DFT results

According to r²SCAN, Ag2CuAsS4 (space group Pmn21) has a cell volume of 334.4 Å³ and a number of formula units Z of 2.
At the HSE level, trigonal In1 O3 Si1 (space group No. 162) shows a cell volume of 134.8 Å³, a number of atoms in the cell of 10 and a volume per atom of 13.48 Å³.